crystal  space group  case  method  result
HgZn2Se3  Cc  -  r²SCAN+rVV10  ⟨q<sub>Bader</sub>⟩(Hg) 0.43 e; ⟨q<sub>Bader</sub>⟩(Zn) 0.83 e; ⟨q<sub>Bader</sub>⟩(Se) -0.70 e
monoclinic UCuCsTe<sub>4</sub>  #11  -  r²SCAN+rVV10  formation enthalpy -0.79 eV per atom
monoclinic InCaO<sub>2</sub>Cl  #12  neutral indium monovacancy (V<sub>In</sub>), 30-atom supercell  DFT-r2SCAN  mean outward displacement of first-shell atoms from the defect site 0.153 Å; maximum host-atom displacement 0.336 Å
AlGeSe  R-3m  holes  HSE06 + spin-orbit coupling  absolute Seebeck coefficient S(T = 900 K) at doping level N = 1e+18 cm⁻³ 548 μV K⁻¹; absolute Seebeck coefficient S(T = 900 K) at doping level N = 1e+19 cm⁻³ 354 μV K⁻¹; absolute Seebeck coefficient S(T = 900 K) at doping level N = 1e+20 cm⁻³ 180 μV K⁻¹
orthorhombic Mn<sub>3</sub>Cr<sub>3</sub>B<sub>8</sub>  #25  -  DFT-r2SCAN  formation enthalpy -0.34 eV per atom
orthorhombic Fe<sub>5</sub>CrV<sub>6</sub>  #71  -  DFT-r2SCAN  V 3d projected DOS at the Fermi level (states/eV per V atom) 0.73; Cr 3d projected DOS at the Fermi level (states/eV per Cr atom) 0.35; Fe 3d projected DOS at the Fermi level (states/eV per Fe atom) 0.39
monoclinic OsK<sub>4</sub>O<sub>4</sub>  #12  -  DFT-r2SCAN  energy above hull (E<sub>hull</sub>) 11 meV/atom; cohesion energy 4.01 eV per atom; crystallographic density D<sub>x</sub> 3.99 g/cm^3; energy of formation including the spin-orbit interaction -1.461 eV per atom
(0001) trigonal Th<sub>2</sub>CF<sub>2</sub> surface  #164  -  DFT-r2SCAN  electron work function 2.77 eV